First-principles data

| Formula | Space group | Case | Functional | Result |
|---|---|---|---|---|
| CuF7Ru | Imma, orthorhombic | - | DFT (r2SCAN) | vibrational entropy (50 K) 31.5 J/(mol K); vibrational entropy (100 K) 80.1 J/(mol K); vibrational entropy (200 K) 166.5 J/(mol K); vibrational entropy (298 K) 234.0 J/(mol K); vibrational entropy (600 K) 373.5 J/(mol K); vibrational entropy (1000 K) 484.2 J/(mol K) |
| Ag3Ni5 | Cmmm, orthorhombic | - | PBEsol+DMFT | electronic heat capacity coefficient γ 116.64 mJ/(mol K²) |
| SSbV2 | R3m, rhombohedral | - | PBEsol+DMFT | electronic heat capacity coefficient γ 19.632 mJ/(mol K²) |
| InScTe3 | Cmc21, orthorhombic | - | self-consistent phonons (a learned potential corrected by r2SCAN+rVV10, on DFT's structure as the potential relaxed it when warm) | anharmonicity σ, without zero-point motion, at 300 K by SCPH in a potential corrected to r2SCAN 0.23; static frequency of the softest mode that doubles the cell at 300 K by SCPH in a potential corrected to r2SCAN -2 cm⁻¹; static frequency of the lowest optical mode at Γ at 300 K by SCPH in a potential corrected to r2SCAN 32 cm⁻¹; lowest static frequency in the superlattice at 300 K by SCPH in a potential corrected to r2SCAN -2 cm⁻¹; vibrational entropy at 300 K by SCPH in a potential corrected to r2SCAN 218.5 J/(mol K); vibrational free energy at 300 K by SCPH in a potential corrected to r2SCAN -56.1 meV per atom |
| ordered Ta0.5Nb0.5Co2 | P-3m1, trigonal | ordered, space group P-3m1, 38% unlike pairs | PBEsol+DMFT | electronic heat capacity coefficient γ 19.599 mJ/(mol K²) |
| CrN | Pnma | - | PBEsol+DMFT | electronic heat capacity coefficient γ 4.100 mJ/(mol K²) |
| Cu3GeO4 | Pmn21 | - | DFT (r2SCAN) | energy above hull 117 meV/atom; cohesive energy 4.32 eV/atom; states at Fermi level 0.44 per eV per atom; unenhanced Sommerfeld coefficient 8.24 mJ/(mol K²); density 5.90 g/cm³ |
| AlNiP | F-43m, cubic | (110) facet, film thickness 3.8 Å | PBEsol+DMFT | electronic heat capacity coefficient γ 1.968 mJ/(mol K²) |